DFT results

When VMn$_2$ in C2/m (on the lattice of VMo2) is calculated with r²SCAN (remark: doubtful), the mean nearest-neighbor separation is 2.587 Å and the average of the 8 shortest interatomic distances from the Mn site is 2.699 Å. When CsKCa$_2$Sb$_2$ in P4mm (on the lattice of CsKCa2Bi2) is calculated with HSE06, the mean nearest-neighbor separation is 3.441 Å and the average of the 4 shortest interatomic distances from the Sb site is 3.202 Å. We ran r²SCAN on GaAs in P63/mmc (on the lattice of AlAs) and found that its mean nearest-neighbor separation is 2.625 Å and its average of the 6 shortest interatomic distances from the Ga site is 2.625 Å. When the (11-20) surface of Zr2GaC in R-3m (4.9 Å film) is calculated with r²SCAN, the mean nearest-neighbor separation is 2.368 Å, the film thickness t from the outermost nuclear positions is 3.175 Å and the minimum interatomic distance is 2.175 Å.